Simulation summary

crystal	space group	system	functional	remark	result	measured
Ba3P2Se8	P-3m1	-	r²SCAN+rVV10	-	ΔEf -1.28 eV per atom	-
Cs2ReBr2Cl4	I4/mmm	-	r²SCAN+rVV10	-	mn* parallel to the (001) plane 3.8 m_e; electron effective mass along c 45 m_e	-
Ga2B3N3As2	Cm	Ge substituting for As (3-fold site), 16.7% Ge	r²SCAN+SOC	-	electronic density of states near the Fermi level (within about 0.4 eV) 0.062 states/eV per atom	-
Ba8Ag2As	Cm	-	r²SCAN	-	free-carrier plasma frequency 0.95 eV; Fermi velocity vF (rms) 1.59 ×10⁵ m/s; λ × ρ0 94.0 ×10⁻¹⁶ Ω m²; minimum plasma energy ħω_p 0.88 eV; maximum plasma frequency 0.99 eV; ρλ product along the best axis 85.0 ×10⁻¹⁶ Ω m²	-
o-MgB12C2	-	electrons	r²SCAN+SOC	-	largest ratio of power factor to scattering time at 300 K 16 ×10¹⁰ W/(m K² s); largest ratio of power factor to scattering time at 600 K 36 ×10¹⁰ W/(m K² s); largest ratio of power factor to scattering time at 900 K 53 ×10¹⁰ W/(m K² s)	-
Sc2InTe	P63/mmc	at the lattice parameters of Sc2InSe	SG4	-	electronic density of states near the Fermi level (within about 0.2 eV) 0.586 states/eV per atom	-
Zr3SnCN	P-3m1	-	r²SCAN	-	imaginary dielectric function ε2 (interband only) at 0.5 eV 56; imaginary dielectric function ε2 (interband only) at 0.75 eV 52; imaginary dielectric function ε2 (interband only) at 1 eV 36; imaginary dielectric function ε2 (interband only) at 1.25 eV 28; imaginary dielectric function ε2 (interband only) at 1.5 eV 27; imaginary dielectric function ε2 (interband only) at 2 eV 23	-
Hf2MnFe3	R-3m	-	r²SCAN	-	magnetic moment 1.20 Bohr magnetons per atom	-
CaCu2Te2	P-3m1	-	HSE12s	-	calculated Eg^dir 2.396 eV; directionally averaged hole effective mass (harmonic mean) 0.271 m_e	-
δ-Pd2Al3	-	-	r²SCAN	-	average frequency weighted by the Pd partial VDOS 145 cm⁻¹; average frequency weighted by the Al partial VDOS 257 cm⁻¹	-
FePt3	Cmcm	-	GGA-PBEsol	not the ground state	magnetic moment 0.00 Bohr magnetons per atom	FePt3 (disordered, Fm-3m): saturation moment per atom = 1 μB (disordered by plastic deformation, 24.9 at.% Fe)
BaAu2Sn2	P4/nmm	(100) surface, top layer BaAu2Sn2, then BaAu2Sn2	r²SCAN	-	workfunction 3.77 eV	-
Na2Fe2OTe2	I4/mmm	-	DFT-LDA	doubtful: it includes the strain energy of another functional's geometry	ΔEf -0.55 eV per atom	-
Mo0.375W0.625O3	P21/c	random alloy	r²SCAN	-	average volume per atom 13.4 Å3/atom	-
copper(I) tetrathiophosphate (Cu3PS4)	I-42m	electrons	HSE06+SOC	-	thermoelectric power at 900 K and a carrier density of 1e+18 cm⁻³ -681 μV/K; thermoelectric power at 900 K and a carrier density of 1e+19 cm⁻³ -483 μV/K; thermoelectric power at 900 K and a carrier density of 1e+20 cm⁻³ -292 μV/K; thermoelectric power at 900 K and a carrier density of 1e+21 cm⁻³ -140 μV/K	-
Ca2PdPt	Fm-3m	-	r²SCAN	-	Pd 4d orbital occupancy per atom 9.7; occupied Pd 4d band center relative to the Fermi level -2.56 eV; Pt 5d orbital occupancy per atom 9.5; occupied Pt 5d band center relative to the Fermi level -2.73 eV	-